First-principles data

At the r2SCAN+D3(BJ) level, 3R-WSe2 shows a cell volume (hexagonal axes) of 185.2 Å³, a number of formula units Z of 3 and a volume per atom of 20.58 Å³.
At the r²SCAN level, TiFe2Ga4 (I4/mmm) shows a cell volume of 220.2 Å³ and a number of formula units Z of 2.
According to LDA, cubic SrSnO3 (Pm-3m) has a cell volume of 66.03 Å³ and a number of formula units Z of 1.
At the GGA-PBEsol level, Sn2TiGeS4Se4 (C2) shows a cell volume of 646.5 Å³, a number of atoms in the cell of 24 and a volume per atom of 26.94 Å³.
At the r²SCAN level, Zr2As (I4/mcm) shows a cell volume (Z = 4) of 238.1 Å³.
At the r²SCAN level, VFe2Co (Fm-3m) shows a cell volume (Z = 4) of 193.3 Å³.
According to r²SCAN, Ba4Cu3Au (P-6m2) has a cell volume of 297.6 Å³ and a number of formula units Z of 1.
According to HSE, BaNi2Si (R-3m) has a cell volume (hexagonal axes, Z = 3) of 234.2 Å³ and a volume per atom of 19.52 Å³.
At the SOGGA level, Co2Ir2Sb4TeSe3 (P1) shows a cell volume of 226.1 Å³, a number of formula units Z of 1 and a volume per atom of 18.84 Å³.
According to r2SCAN+rVV10, Ba6NiAg2 (P2_1/c) has a cell volume (18 atoms) of 767.9 Å³.
At the GGA-PBEsol level, In2Al3AsBi4 (R3m) shows a cell volume (hexagonal axes, 30 atoms) of 968.6 Å³.
At the r²SCAN level, Lu6WO12 (P2_1/c) shows a cell volume (Z = 4) of 978.9 Å³.
According to r²SCAN, GaAl3Sb3As (Amm2) has a cell volume of 444.4 Å³ and a number of atoms in the cell of 16.
According to EAM (force field), Zr3PtCu2Al3 (P-62m) (remark: doubtful: it relaxed to a cell whose proportions differ from the given one's by over 8%) has a cell volume (9 atoms) of 154.8 Å³.
According to HISS, Mo3Rh (Fm-3m) has a cell volume of 238.6 Å³ and a number of formula units Z of 4.
At the BLYP+D3(BJ) level, MgHg3S4 (R3m) shows a cell volume (hexagonal axes) of 617.9 Å³ and a number of formula units Z of 3.
At the r2SCAN+rVV10 level, MnAl2Te4 (P-42m) shows a cell volume of 219.2 Å³ and a number of formula units Z of 1.
At the r²SCAN level, La2Rh3Sn5 (Cmc2_1) shows a cell volume (40 atoms) of 891.6 Å³ and a volume per atom of 22.29 Å³.
According to PET-OMat-S (machine-learned potential), Rb3NbS2Te2 (Fmm2) has a cell volume (Z = 4) of 1297 Å³.
According to PBE+D3(BJ), ZnSe (P4/nmm) has a cell volume (Z = 2) of 85.55 Å³.
At the GGA-PBEsol level, Zr3CN2 (P-3m1) shows a cell volume (Z = 1) of 72.86 Å³ and a volume per atom of 12.14 Å³.
At the MS-PBEl level, Pt9CdIn2 (P-3m1) shows a cell volume of 190.1 Å³ and a number of atoms in the cell of 12.
According to SevenNet-0 (machine-learned potential), K2TeO4 (I4/mmm) has a cell volume (Z = 2) of 219.2 Å³.
According to r²SCAN, Mg3Pd3Ga (R-3m) has a cell volume (hexagonal axes, 21 atoms) of 358.9 Å³.
At the GGA-PBE level, Cr2C (P-31m) shows a cell volume (Z = 3) of 88.66 Å³.
At the r²SCAN level, Al2Ru (P-3m1) shows a cell volume of 44.23 Å³, a number of formula units Z of 1 and a volume per atom of 14.74 Å³.
According to r²SCAN, Nb4MoTe4 (I4/m) has a cell volume of 429.3 Å³ and a number of atoms in the cell of 18.
At the r²SCAN level, Sc8As3Se4 (C2/m) shows a cell volume (Z = 2) of 635.4 Å³.
According to HISS, Zn3Hg2STe4 (R3m) has a cell volume (hexagonal axes, 30 atoms) of 871.1 Å³.
At the r²SCAN level, ZnGa2GeP4 (I-4) shows a cell volume of 321.1 Å³ and a number of formula units Z of 2.
At the r²SCAN level, ErAuAl (F-43m) (remark: doubtful) shows a cell volume of 279.9 Å³ and a number of atoms in the cell of 12.
According to GGA-PBEsol, SrMgHfTiO6 (Pmm2) has a cell volume of 129.8 Å³ and a number of atoms in the cell of 10.